Computed values

formula, space group, theory, remark, result
CdSnSi2O6, C2/c, SevenNet-l3i5 (machine-learned potential), -, conventional cell volume 534.8 Å³; number of atoms in the cell 40
SiGe3N4O2, P1, MACE-MPA-0 (machine-learned potential), -, cell volume V (10 atoms) 137.1 Å³
AlCu2Ni, Cmmm, EAM (force field), doubtful: it relaxed to a cell whose proportions differ from the given one's by over 8%, cell volume 102.4 Å³; number of formula units Z 2
AlZnTa2, Amm2, HSEsol, -, volume of the conventional unit cell 127.9 Å³; number of atoms in the cell 8; volume per atom 15.99 Å³
2H-tungsten diselenide, -, LDA, -, conventional cell volume 116.7 Å³; number of formula units Z 2
ZrGeSiO6, P2, PBEsol, -, unit-cell volume 164.9 Å³; number of formula units Z 1
hexagonal germanium dioxide, -, PET-MAD-S 1.6 (machine-learned potential), -, volume of the unit cell (9 atoms) 123.2 Å³
AlAgRbKF6, F-43m, PET-MAD-S 1.6 (machine-learned potential), -, unit cell volume 596.6 Å³; number of atoms in the cell 40; volume per atom 14.92 Å³